We ran r²SCAN on Y2O2Se (P-3m1) and found that its vib. entropy (50 K) is 7.0 J/(mol K), its vib. entropy (100 K) is 31.5 J/(mol K), its vib. entropy (200 K) is 82.5 J/(mol K), its vib. entropy (298 K) is 122.0 J/(mol K), its vib. entropy (600 K) is 202.0 J/(mol K) and its vib. entropy (1000 K) is 264.5 J/(mol K).
When amorphous Si74Mg20P6 oxide is calculated with r2SCAN+rVV10 (remark: a learned potential made the glass; the cells have voids), the vibrational contribution to the entropy at 300 K is 1.77 k_B per atom and the zero-point energy (ZPE) is 100 meV per atom.
When MgSc (Pmmn) is calculated with r²SCAN, the hull distance is 14 meV per atom, the cohesive energy (E_coh) is 2.89 eV per atom, the total density of states (TDOS) at E_F is 0.99 per eV per atom, the band value of the electronic specific heat coefficient is 4.68 mJ/(mol K²) and the crystal density is 2.44 g/cm^3.
We ran r²SCAN on AuZn3 with silver occupying 2 out of 8 gold sites and tin occupying 7 out of 24 zinc sites (remark: it fails the test of stability) and found that its relative formation volume is 4.26 %, its formation energy is -0.0405 eV/atom and its energy relative to the lowest-energy decomposition products is 0.093 eV/atom.
We ran r²SCAN on La5Ge3S (P63/mcm) and found that its hull distance is 56 meV per atom, its cohesive energy (E_coh) is 5.05 eV per atom, its total density of states (TDOS) at E_F is 0.52 per eV per atom, its band value of the electronic specific heat coefficient is 11.07 mJ/(mol K²) and its crystal density is 6.12 g/cm^3.
We ran r2SCAN+rVV10 on Nb3BaTe3 (P2_1/m) and found that its hull distance is 0.0 meV per atom, its cohesive energy (E_coh) is 5.21 eV per atom, its total density of states (TDOS) at E_F is 0.35 per eV per atom, its band value of the electronic specific heat coefficient is 5.88 mJ/(mol K²), its crystal density is 6.87 g/cm^3 and its spin-orbit-corrected formation energy per atom is -0.911 eV per atom.
We ran r²SCAN on Mo3ThCdO12 (P6_3/m) and found that its heat capacity C_v at 50 K is 76 J/(mol K), its heat capacity C_v at 100 K is 168 J/(mol K), its heat capacity C_v at 200 K is 269 J/(mol K), its heat capacity C_v at 298 K is 320 J/(mol K), its heat capacity C_v at 600 K is 386 J/(mol K) and its heat capacity C_v at 1000 K is 410 J/(mol K).
When BiAuW5 (P3m1) is calculated with PET-MAD, harmonic, at constant volume, on a structure that the potential relaxed and DFT didn't, the harmonic vibrational heat capacity at T = 298 K using a machine-learning force field (MLFF) is 168.7 J/(mol K).
When the CoNb8 (100) surface (I4/mmm) (9.6 Å film) is calculated with PBEsol+DMFT, the Sommerfeld coefficient is 40.230 mJ/(mol K²).
We ran r2SCAN+DMFT at 600 K with a fixed double counting on ScFeAl (Imma) (double counting: fixed, bands: r2scan, kelvin: 600) and found that its magnetic-ion PDOS normalized to the total DOS at the poorer DMFT gap edge (0 when the gap is absent or determined by a wide band) is 0.00 % and its electronic heat capacity coefficient by DMFT is 16.8 mJ/(mol K²).
When α-N (Pa-3) is calculated with r2SCAN+rVV10, the heat capacity C_v at 50 K is 1.91 k_B per atom, the heat capacity C_v at 100 K is 2.33 k_B per atom, the heat capacity C_v at 200 K is 2.45 k_B per atom, the heat capacity C_v at 298 K is 2.48 k_B per atom, the heat capacity C_v at 600 K is 2.55 k_B per atom and the heat capacity C_v at 1000 K is 2.69 k_B per atom.
When RhV (Cmmm) is calculated with r²SCAN, the vib. entropy (50 K) is 3.0 J/(mol K), the vib. entropy (100 K) is 15.2 J/(mol K), the vib. entropy (200 K) is 39.8 J/(mol K), the vib. entropy (298 K) is 57.6 J/(mol K), the vib. entropy (600 K) is 91.0 J/(mol K) and the vib. entropy (1000 K) is 116.2 J/(mol K).